When SrAgAs (0001) (No. 194) (outermost layer half a layer of Sr, subsurface AgAs) is calculated with r2SCAN (remark: The ionisation energy lies outside the usual range, so it may be wrong), the computed E$_{g}$,surf is 0.00 eV. We ran r2SCAN on the (40-1) surface of Pr2Ta2O7Cl2 (C2/m) (ending in Cl over O) (remark: 4f levels left out) and found that its computed E$_{g}$,surf is 3.45 eV. When the (101) surface of Cd2OS (I-42d) (ending in half a plane of Cd over S) is calculated with r2SCAN, the computed E$_{g}$,surf is 0.65 eV. When C$_{8}$H$_{10}$BaN$_{2}$O$_{7}$ (110) (No. 15) (outermost layer H, subsurface BaHO) is calculated with r2SCAN+rVV10, the computed E$_{g}$,surf is 3.70 eV.